Ba3YBi2O9 (P-3m1) | DFT-r2SCAN | shear modulus 71.4 GPa | Young's modulus 180 GPa | Poisson ratio 0.26 | density 7.25 g/cm³ | hydrostatic bulk modulus 124 GPa | universal anisotropy index 0.19
Sc3HfN4 (Cmmm) | DFT-r2SCAN | shear modulus 181 GPa | Young's modulus 430 GPa | Poisson ratio 0.19 | density 6.73 g/cm³ | hydrostatic bulk modulus 230 GPa | universal anisotropy index 0.00
tetragonal Ga2SiS (I-42d, #122) | DFT-r2SCAN | shear modulus 40.9 GPa | Young's modulus 102 GPa | Poisson ratio 0.25 | density 3.85 g/cm³ | hydrostatic bulk modulus 68.8 GPa | universal anisotropy index 0.55
triclinic Fe14O15 (P-1, #2) | r2SCAN+U | shear modulus 68 GPa | Young's modulus 179 GPa